{"compound": "Bi2Te3(0001) [R-3m] on top of KPrO2(0001) [R-3m]", "method": "r2SCAN+rVV10", "work of separation [J/m2]": 0.258, "shortest nearest-neighbour distance across the interface [Å]": 3.54, "interface dipole [eV]": 2.27}
{"compound": "trigonal ordered ZnTe0.5Se0.5", "space_group": "P3m1", "system": "Te antisite on the Zn site, 1b site (1/3, 2/3, 0.47)", "method": "r2SCAN+rVV10 with HSE06 band edges", "unpaired-electron count n_unp at a net charge of +2": 0.00, "unpaired-electron count n_unp at a net charge of +1": 1, "unpaired-electron count n_unp at a net charge of 0": 0.00, "unpaired-electron count n_unp at a net charge of -1": 1, "unpaired-electron count n_unp at a net charge of -2": 0.00}
{"compound": "tetragonal Ni9IrZn2", "space_group": "P4/mmm", "method": "r2SCAN", "magnitude of m_s(Ir) with SOC [μB]": 0.68, "total m_s (with SOC) [μB per formula unit]": 5.13}
{"compound": "monoclinic KIBr", "space_group": "C2/m", "method": "r2SCAN+rVV10", "K 3p orbital occupancy per atom": 6.0, "centroid of the occupied K 3p PDOS (E_VBM = 0) [eV]": -12.41, "I 5p orbital occupancy per atom": 5.1, "centroid of the occupied I 5p PDOS (E_VBM = 0) [eV]": -1.62, "Br 4p orbital occupancy per atom": 5.7, "centroid of the occupied Br 4p PDOS (E_VBM = 0) [eV]": -1.42}
{"compound": "Ca3Au4Ga4", "space_group": "Immm", "method": "r2SCAN", "electronic DOS at the Fermi energy [per eV per atom]": 0.42}
{"compound": "Sc3CuGa3", "space_group": "C2/m", "method": "r2SCAN", "spectral reflectance R(λ) at 450 nm [%]": 42, "spectral reflectance R(λ) at 550 nm [%]": 48, "spectral reflectance R(λ) at 633 nm [%]": 50, "spectral reflectance R(λ) at 650 nm [%]": 51}
{"compound": "tetragonal ZrVSn", "space_group": "I4/mmm", "method": "r2SCAN+D3(BJ)-ATM+SOC", "density of electronic states g(E) within roughly 0.4 eV on either side of the Fermi level [states/eV per atom]": 0.646}
{"compound": "triclinic C14H17N3", "space_group": "P-1", "method": "r2SCAN+rVV10", "energy spacing of the two uppermost valence bands [eV]": 0.04}
{"compound": "monoclinic C4H12F6N2Si", "space_group": "C2/c", "method": "r2SCAN+rVV10", "E_above_hull [meV atom⁻¹]": 91, "crystal binding energy relative to isolated atoms [eV atom⁻¹]": 4.30, "density [g/cm³]": 1.84}
{"compound": "yellow-phase CsSnI3", "space_group": "Pnma", "method": "r2SCAN0", "calculated E_gap [eV]": 3.56}
{"compound": "monoclinic Mg2HfTaN4", "space_group": "P2/m", "method": "r2SCAN", "Ta quadrupolar coupling magnitude [MHz]": 402, "highest Ta NQR frequency [MHz]": 81.8}
{"compound": "CaAgSeBr", "space_group": "R-3m", "method": "r2SCAN+rVV10 shifted to the HSE06 gap", "static refractive index n(0)": 2.22, "high-frequency relative permittivity": 4.93, "RI at 589 nm": 2.35, "static electronic birefringence": 0.018, "birefringence Δn at 589 nm": 0.022, "direct absorption onset at α = 1 μm⁻¹ [eV]": 2.66}
{"compound": "monoclinic BaSrMgSi2O7", "space_group": "P21", "method": "r2SCAN", "Ba RMS displacement per axis at 0 K [Å]": 0.037, "Sr RMS displacement per axis at 0 K [Å]": 0.041, "Mg RMS displacement per axis at 0 K [Å]": 0.050, "Si RMS displacement per axis at 0 K [Å]": 0.042, "O RMS displacement per axis at 0 K [Å]": 0.059}
{"compound": "tetragonal BaMgIrGa2", "space_group": "P4/mmm", "method": "r2SCAN", "d ln μ/d ln V of the magnetic moment μ": 3.63, "incompressibility K [GPa]": 73.5}
{"compound": "tetragonal Ag2HgGeTe4", "space_group": "I-4", "method": "r2SCAN+rVV10", "formation energy from the elements [eV atom⁻¹]": -0.09}
{"compound": "orthorhombic TiV2Al3", "space_group": "Cmmm", "method": "r2SCAN", "calculated E_gap [eV]": 0.00}